At the r²SCAN level, ZrNi4Al3 in R-3m, No. 166 shows an interband ε2 (3 eV) of 9.2 and an interband ε2 (5 eV) of 8.7. According to r²SCAN, BaSrMg2Ge2 in P4mm, No. 99 has an interband ε2 (3 eV) of 14 and an interband ε2 (5 eV) of 5.0. According to r²SCAN, Pt3Cu2In in Cmmm, No. 65 has an interband ε2 (0.5 eV) of 31, an interband ε2 (0.75 eV) of 19, an interband ε2 (1 eV) of 20, an interband ε2 (1.25 eV) of 19, an interband ε2 (1.5 eV) of 20 and an interband ε2 (2 eV) of 17. According to r²SCAN, BaRuGa2Al in P4/mmm, No. 123 has an interband ε2 (0.5 eV) of 2.9, an interband ε2 (0.75 eV) of 5.0, an interband ε2 (1 eV) of 7.6, an interband ε2 (1.25 eV) of 9.0, an interband ε2 (1.5 eV) of 9.6 and an interband ε2 (2 eV) of 13. At the r²SCAN level, Au7Zn3 in C2/m, No. 12 shows an interband ε2 (3 eV) of 8.3 and an interband ε2 (5 eV) of 4.6. According to r²SCAN, Nb12Pt3In in Pmmm, No. 47 has an interband ε2 (3 eV) of 17 and an interband ε2 (5 eV) of 11. At the r²SCAN level, SrNi6Ga12 in R-3m, No. 166 shows an interband ε2 (0.5 eV) of 71, an interband ε2 (0.75 eV) of 73, an interband ε2 (1 eV) of 52, an interband ε2 (1.25 eV) of 46, an interband ε2 (1.5 eV) of 43 and an interband ε2 (2 eV) of 26. At the r²SCAN level, Zr2TaZn in P4/mmm, No. 123 shows an interband ε2 (3 eV) of 15 and an interband ε2 (5 eV) of 10. At the r²SCAN level, Ba2LaRh9 in R-3m shows an interband ε2 (3 eV) of 14 and an interband ε2 (5 eV) of 7.1. According to r²SCAN, Y3NiIr in C2/m has an interband ε2 (3 eV) of 12 and an interband ε2 (5 eV) of 6.9. According to r²SCAN, Zr6C2NSe3 in C2/m, No. 12 has an interband ε2 (3 eV) of 11 and an interband ε2 (5 eV) of 10. According to r²SCAN, Ti2Co2PdAl5 in P4/mbm has an interband ε2 (3 eV) of 15 and an interband ε2 (5 eV) of 9.4. According to r²SCAN, Ta4BSe5 in C2/m, No. 12 has an interband ε2 (3 eV) of 9.3 and an interband ε2 (5 eV) of 11. According to r²SCAN, PdIn3 in Pnma, No. 62 has an interband ε2 (3 eV) of 9.4 and an interband ε2 (5 eV) of 5.3. According to r²SCAN, HfCo2Si2 in I4/mmm has an interband ε2 (0.5 eV) of 43, an interband ε2 (0.75 eV) of 35, an interband ε2 (1 eV) of 28, an interband ε2 (1.25 eV) of 21, an interband ε2 (1.5 eV) of 18 and an interband ε2 (2 eV) of 17. At the r²SCAN level, TiTaC in C2/m, No. 12 shows an interband ε2 (0.5 eV) of 20, an interband ε2 (0.75 eV) of 16, an interband ε2 (1 eV) of 16, an interband ε2 (1.25 eV) of 18, an interband ε2 (1.5 eV) of 18 and an interband ε2 (2 eV) of 17.